Simulation summary

crystal; symmetry; theory; remark; total magnetic moment [μB per formula unit]
Al2SbP; I-42d; r2SCAN; -; 0.00
Sr4Mn4Sn3Ge; I4mm; PBEsol; not the ground state; 14.63
B1 InN; -; r2SCAN; -; 0.00
YCo2SiP; I4mm; r2SCAN+rVV10; -; 1.30
BeTe; P63mc; r2SCAN+rVV10; -; 0.00
LiEu2Ga7; P-4m2; PBE+U; -; 0.00
MnPt7Ge2; I4/mmm; r2SCAN; -; 0.00
KRh2In4; P4/mmm; PBE; -; 0.00
MnFe2Pt8; C2/m; LDA; another spin order may be lower; 11.85
LaY7Ta24N48; Cm; r2SCANh; -; 0.00
KNaF2; I41/amd; r2SCAN; -; 0.00
Co2HfPt2; I4/mmm; PBE; another spin order may be lower; 3.20